Computed values

According to r2SCAN, TiHfW2Si2Ge6 (space group #5) has a spectral reflectance at 589 nm of 52.46 %, an optical constant n at 589 nm of 4.283, an extinction coefficient κ (λ = 589 nm) of 2.852, an optical constant n at 193 nm of 1.938 and an extinction coefficient κ (λ = 193 nm) of 3.343.
According to PBEsol, Hg3S2Se (space group P63mc) (at 2 GPa) has a spectral reflectance at 589 nm of 28.92 %, an optical constant n at 589 nm of 3.131, an extinction coefficient κ (λ = 589 nm) of 0.744, an optical constant n at 193 nm of 2.015 and an extinction coefficient κ (λ = 193 nm) of 2.119.
At the PBEsol level, TcCa2O4 (space group #139) shows a spectral reflectance at 589 nm of 0.343 %, an optical constant n at 589 nm of 1.052, an extinction coefficient κ (λ = 589 nm) of 0.108, an optical constant n at 193 nm of 2.178 and an extinction coefficient κ (λ = 193 nm) of 1.043.
According to DD-r2SCANH, SiCl4 (space group #217) (at 1 GPa) (remark: doubtful: the result may owe much to the strain of another method's geometry) has a spectral reflectance at 589 nm of 4.612 %, an optical constant n at 589 nm of 1.547 and an optical constant n at 193 nm of 1.647.
According to r2SCAN, β-HgS (space group #216) (+2.4% uniaxial strain along [110]) has a spectral reflectance at 589 nm of 26.38 %, an optical constant n at 589 nm of 2.934, an extinction coefficient κ (λ = 589 nm) of 0.682, an optical constant n at 193 nm of 1.822 and an extinction coefficient κ (λ = 193 nm) of 1.432. In the lab, unstrained HgS (F-43m) shows a refractive index of 3.37 (at 589 nm, cation coordination 4, mean if anisotropic).